{"compound": "palladium diantimonide", "space_group": "Pnnm, no. 58", "method": "r2SCAN+rVV10", "formation energy [eV/atom]": -0.35}
{"compound": "TlNi2GeO3(AsO4)", "space_group": "R-3, no. 148", "method": "r2SCAN+U", "formation energy [eV/atom]": -1.48}